DFT-r2SCAN predicts that triclinic Ga₂MnS₃Se (space group P1) has a 50 K vibrational entropy of 23.8 J/(mol K), a 100 K vibrational entropy of 70.7 J/(mol K), a 200 K vibrational entropy of 153.3 J/(mol K), a 298 K vibrational entropy of 213.5 J/(mol K), a 600 K vibrational entropy of 329.7 J/(mol K) and a 1000 K vibrational entropy of 417.2 J/(mol K).
PBEsol+DMFT predicts that ScNiO3 (space group R-3c) has a Sommerfeld coefficient γ of 14.145 mJ/(mol K²).
r2SCAN, quasi-harmonic to first order, at constant pressure, with the electrons' part, if any predicts that ScTiCoZn (space group F-43m) has a r2SCAN-calculated heat capacity Cp at 300 K of 96.0 J/(mol K).
DFT-r2SCAN predicts that Rb4SnO4 (space group P-1) has a 50 K vibrational entropy of 54.9 J/(mol K), a 100 K vibrational entropy of 134.1 J/(mol K), a 200 K vibrational entropy of 245.7 J/(mol K), a 298 K vibrational entropy of 322.2 J/(mol K), a 600 K vibrational entropy of 468.9 J/(mol K) and a 1000 K vibrational entropy of 581.4 J/(mol K).
PBEsol+DMFT predicts that the (001) surface plane of monoclinic intermetallic Rh₄Co (space group C2/m) (11.2 Å thick film) has a Sommerfeld coefficient γ of 32.615 mJ/(mol K²).
r2SCAN, harmonic, at constant volume gives orthorhombic intermetallic Os₅Pt (space group Cmmm) a harmonic heat capacity C_V at 298 K (r2SCAN) of 143.4 J/(mol K).
r2SCAN+rVV10 gives amorphous SiSbSe (atomic ratio Si:Sb:Se = 25:15:60) (remark: a learned potential made the glass) a phonon entropy S_ph (T = 300 K) of 4.50 k_B per atom and an energy of zero-point motion of 35.0 meV per atom.
DFT-r2SCAN predicts that Ba2ErCu3O7 (space group Pmmm) has an energy above hull (E_hull) of 12 meV per atom, a DOS at the Fermi level of 0.19 per eV per atom, a bare electronic specific heat coefficient γ of 5.9 mJ/(mol K²), a mass per unit volume of 7.25 g/cm3 and a total magnetic moment without the 4f contribution of 0.00 μB per formula unit.